Calculated properties

## orthorhombic MgGeN2 in Pna2_1
G0W0@r2SCAN, before the exciton results
computed band gap by G0W0, before the exciton: 4.67 eV

## Pt2GaGe in Pmmn
DFT-r2SCAN results
resistivity times mean free path along worst axis: 14.7 ×10⁻¹⁶ Ω m²

## YScSi2 in Amm2
DFT-r2SCAN results
interband ε2 (3 eV): 16
interband ε2 (5 eV): 10

## Sc5Mg2Hf in I4/mmm
DFT-r2SCAN results
unscreened plasma energy of free electrons: 2.61 eV
least unscreened plasma energy over polarisations: 1.87 eV
lowest plasmon: 13.07 eV
plasmonic quality −ε1/ε2 at 633 nm: 0.14
sunlight absorbed by an opaque piece: 40 %
daylight through a 10 nm film: 27 %

## Ni5SnP in P4/mmm
DFT-r2SCAN results
shear modulus: 67.8 GPa
Young's modulus: 182 GPa
Poisson ratio: 0.34
density: 8.66 g/cm³
hydrostatic bulk modulus: 194 GPa
universal anisotropy index: 0.04

## LaSe2F in Cm
DFT-r2SCAN results
electrons per atom (filled shells, La 5d): 1.3
band centre from the valence band top (filled shells, La 5d): -3.75 eV
electrons per atom (filled shells, La 4f): 0.2
band centre from the valence band top (filled shells, La 4f): -3.07 eV
electrons per atom (filled shells, Se 4p): 4.3
band centre from the valence band top (filled shells, Se 4p): -2.67 eV

## monoclinic GaAlO3 in C2/m, interstitial H
r2SCAN with HSE06 band edges results
remark: further charges may be stable
transition level above valence band (+1/-1): 4.22 eV
transition level below conduction band (+1/-1): 0.91 eV

## Pt5Se4 in P2_1/c, at 300 K
DFT-r2SCAN results
cubic forces at classical thermal displacements percent of harmonic: 16
four phonon percent of heat carrying phonons scattering: 5
tunnelling percent of conductivity: 2